Experiment gives LiNbO3 (R3c) a surface electron affinity of 1.5 eV. DFT (PBE) gives ferroelectric lithium metaniobate(11-20) surface [R3c, rhombohedral] (film 10.1 angstroms in thickness) a surface electron affinity of 3.78 eV.
DFT (PBE) predicts that Bi1 Pd1 Sb1(001) surface [P-1, triclinic] (film 19.0 angstroms in thickness) has a density of states within about 0.2 eV of the Fermi level of 0.516 states/eV per atom.
r2SCAN meta-GGA gives Al1 N5 Ti3 [Cm, monoclinic] a density of 4.39 g/cm³ and a cohesive energy of 6.18 eV/atom.
r2SCAN meta-GGA predicts that As1 Li3 P2 Y2 [R-3m, rhombohedral] has a density of 3.82 g/cm³, an energy above competing phases of 17 meV/atom and a cohesive energy of 4.16 eV/atom.